[PET-OMat-S (machine-learned potential)] CrFeNiCu (P4mm): unit-cell volume (Z = 1) = 45.45 Å³
[GGA-PBEsol] Cd3Zn2SeS4 (Cm, no. 8): unit-cell volume (20 atoms) = 459.9 Å³, volume per atom = 23.00 Å³